First-principles data

We ran rev-vdW-DF2 on α-platinum dioxide (space group P6_3mc) ((0001) plane strained biaxially by -1%) (remark: doubtful) and found that its κ_ph ∥ c at 300 K is 3.060 W/(m K). Experiment gives CaCl2 (Pnnm) a thermal conductivity of 0.04 W/(cm K). We ran rev-vdW-DF2 on calcium chloride (space group P-3m1) (remark: doubtful: two programs disagree under rev-vdW-DF2) and found that its κ_ph ∥ c at 300 K is 1.019 W/(m K). We ran PBEsol on silver aluminium selenide (space group P-4m2) (remark: doubtful) and found that its κ_ph ∥ c at 300 K is 1.323 W/(m K).